Calculated properties

With DFT-r2SCAN, we obtain for Ag8TiS6 (Pna21) an elastic constant (C44) of 12.4 GPa, an elastic constant (C55) of 11.2 GPa and an elastic constant (C66) of 8.2 GPa.
With r2SCAN+rVV10, we obtain for triclinic NaCaB5O6(OH)6·5H2O (P-1, triclinic) an elastic constant (C11) of 89.2 GPa, an elastic constant (C12) of 22.4 GPa, an elastic constant (C13) of 24.5 GPa, an elastic constant (C22) of 94.7 GPa, an elastic constant (C23) of 28.5 GPa and an elastic constant (C33) of 70.8 GPa.
Calculations on orthorhombic WZrSi (Fmmm, orthorhombic) with r2SCAN+SOC yield a formation energy of -0.44 eV/atom.
Calculations on tetragonal AgYOSe (P4/nmm, tetragonal) with DFT-r2SCAN yield a highest polar longitudinal frequency of 562 cm-1.
With HSE06+SOC, we obtain for conduction electrons in orthorhombic Y2CaS4 (Pnma, orthorhombic) a highest power factor over relaxation time (300 K) of 3.7 ×10¹⁰ W/(m K² s), a highest power factor over relaxation time (600 K) of 10 ×10¹⁰ W/(m K² s) and a highest power factor over relaxation time (900 K) of 17 ×10¹⁰ W/(m K² s).
With r2SCAN+rVV10, we obtain for monoclinic C8H12N2O3 (P21, monoclinic) a hole mass (along b) of 3.3 m_e, a hole mass (at 18° from [10−1]) of 4.7 m_e and a hole mass (at 11° from [101]) of 8.8 m_e.
Calculations on orthorhombic Pb3SnIn4 (C222, orthorhombic) with DFT-r2SCAN yield a formation energy of 0.04 eV/atom.
Calculations on monoclinic Zn2Pd3La2 (C2/m, monoclinic) with DFT-r2SCAN yield a reflectance (450 nm) of 44 %, a reflectance (550 nm) of 48 %, a reflectance (633 nm) of 50 % and a reflectance (650 nm) of 51 %.
Calculations on a Ni2B/Ga2AsP(001) Schottky contact with r2SCAN with HSE06 band edges (remark: this method failed its lab check) yield an electron barrier of 1.01 eV and a hole barrier of 0.80 eV.
With HSE06+SOC, we obtain for holes in the valence band of rhombohedral ZnC2S2O6F6 (R-3, rhombohedral) a Seebeck coefficient at 600 K (doping 1e+18 per cm³) of 793 μV/K, a Seebeck coefficient at 600 K (doping 1e+19 per cm³) of 595 μV/K, a Seebeck coefficient at 600 K (doping 1e+20 per cm³) of 396 μV/K and a Seebeck coefficient at 600 K (doping 1e+21 per cm³) of 196 μV/K.
With r2SCAN+rVV10, we obtain for BaCdSbF (P4/nmm) a density of 6.36 g/cm³, an energy above competing phases of -37 meV/atom and a cohesive energy of 3.86 eV/atom.
Calculations on hexagonal InIrTb (P-62m, hexagonal) with DFT-r2SCAN yield a bulk modulus of 120 GPa.
With DFT (LDA), we obtain for tetragonal SrFI (P4/nmm, tetragonal) a volume of 24.3 Å³/atom.
Calculations on La2Zn2SbAsO2 (P4mm) (at 300 K) with DFT-r2SCAN yield a median free path (heat carriers) of 21 nm, a median speed (heat carriers) of 2.2 km/s and a median lifetime (heat carriers) of 11 ps.
With DFT-r2SCAN, we obtain for orthorhombic PdMg2Y (Cmcm, orthorhombic) a shear modulus of 28.1 GPa, a Young's modulus of 73.5 GPa, a Poisson ratio of 0.31, a density of 4.61 g/cm³, a hydrostatic bulk modulus of 64.2 GPa and a universal anisotropy index of 0.99.
Calculations on orthorhombic V2Ca3SrO8 (Amm2, orthorhombic) with DFT-r2SCAN yield a density of 4.247 g/cm³, a mean distance to the nearest neighbour of 2.033 Å, a lattice constant a of 5.289 Å, a lattice constant b of 5.293 Å, a lattice constant c of 12.23 Å and a mean distance from the Ca site to its 9 nearest neighbours of 2.585 Å.
Calculations on tetragonal Pt9Zr2Sb (P4/mmm, tetragonal) with DFT-r2SCAN yield a states at Fermi level with spin-orbit coupling of 0.31 per eV per atom.
Calculations on rhombohedral TiMgBi2O6 (R3, rhombohedral) with HSEsol yield a formation energy of -2.16 eV/atom.
Calculations on monoclinic V5NbN3 (Cm, monoclinic) with DFT-PBEsol yield a volume of 10.7 Å³/atom.
With r2SCAN+U, we obtain for tetragonal TaCrAlO6 (P42nm, tetragonal) an electron mass (in the ab plane) of 6.8 m_e and an electron mass (along c) of 4.3 m_e.
Calculations on rhombohedral AlZn2Au4Ag (R-3m, rhombohedral) with DFT-r2SCAN yield a plasma frequency of 8.42 eV, a rms Fermi velocity of 13.7 ×10⁵ m/s, a resistivity times mean free path of 9.69 ×10⁻¹⁶ Ω m², a lowest plasma frequency of 7.79 eV, a highest plasma frequency of 8.72 eV and a resistivity times mean free path along best axis of 9.10 ×10⁻¹⁶ Ω m².
With r2SCAN+rVV10, we obtain for triclinic C4H9NOS2 (P-1, triclinic) an electron effective mass of 2.70 m_e.
With r2SCAN+rVV10, we obtain for BaCuSb (P63/mmc) a nearest neighbours (Cu–Sb) of 2.64 Å and a nearest neighbours (Ba–Cu) of 3.55 Å.
Calculations on orthorhombic RbN2 (Immm, orthorhombic) with DFT-r2SCAN yield a density of 2.72 g/cm³ and a cohesive energy of 3.61 eV/atom.